Calculated properties

With evGW0@PBEsol, we obtain for Ge2SiN4 (I-42d, tetragonal) a calculated min. direct gap of 4.642 eV and a median optical transition energy of 10.94 eV. Calculations on C23H12F3NO6S4 (P-1, triclinic) with DSH yield a calculated min. direct gap of 2.873 eV. With HSE06, we obtain for chalcopyrite CuGaTe2 (I-42d) (-0.75% uniaxial strain along [001]) a calculated min. direct gap of 1.325 eV, an energy difference ΔE with respect to the unstrained lattice of 0.224 meV per atom and a longitudinal stress in uniaxial tension (+) or compression (−) of -0.351 GPa. Experiment gives unstrained CuGaTe2 (chalcopyrite, I-42d) a band gap of 1.24 eV. Calculations on C11H24Cl6Al2Te2 (P-1) with HSE06+D3 yield a calculated min. direct gap of 5.260 eV. Calculations on CsZn4P3 (P4/mmm, tetragonal) (+2.4% strain along the [001] axis, no transverse cell relaxation) with TPSS yield a calculated min. direct gap of 0.276 eV. Calculations on C2I4O2Pt2 (C2/c) (-1.6% biaxial strain in the (010) plane) with r²SCAN+SOC yield a calculated min. direct gap of 1.795 eV. With PBEsol, we obtain for YWN3 (010) (Pmc2_1, orthorhombic) (17.7 Å thick film) a calculated min. direct gap of 1.583 eV. Calculations on Bi2CN2O2 (P-3m1, trigonal) (ε_biax = +1.2% in the (10-10) plane) with HSE06 yield a calculated min. direct gap of 3.240 eV, an energy difference ΔE with respect to the unstrained lattice of 1.980 meV per atom and a mean in-plane stress σ∥ (positive = tensile) of 1.867 GPa.